Computed values

MoTeSe in P-6m2, gap: HSE06, wavelength: 589, thickness: 500 / an independent-particle absorption spectrum (r2SCAN+rVV10, shifted to HSE06's gap) / calculated absorption onset relative to the band gap: 0.70 eV / spread in the absorption edge across light polarizations: 0.26 eV / absorption coefficient at 589 nm: 19.23 per μm / photovoltaic efficiency limit for an absorber thickness of 500 nm: 15.0 % / refractive index at a wavelength of 589 nm: 4.42 / optical anisotropy Δn (589 nm): 0.748
SnPtS4, sheet / PBE0@PBE / EA: 4.28 eV